Computed values

A (001) slab of Co2Ni8Pt [#12] (10.7-Å-thick slab) was studied in PBEsol, where its vacuum work function equals 4.4 eV.

HfNiRuZn [Pmmm] was studied in r2SCAN, where its atomic volume equals 14 Å^3/atom.

Ag2GeTe3 [#9] was studied in HSE06 + SOC, where its σ/τ at zero doping and T = 300 K equals 0.0034 ×10¹⁸ per Ω m s, its σ/τ at zero doping and T = 600 K equals 0.14 ×10¹⁸ per Ω m s and its σ/τ at zero doping and T = 900 K equals 0.59 ×10¹⁸ per Ω m s.

O8S2TlTm [#12] was studied in r2SCAN, where its electron effective mass along [010] equals 0.59 m₀, its electron m* at 15° relative to [101] equals 0.67 m₀ and its electron m* at 11° relative to [10−1] equals 0.97 m₀.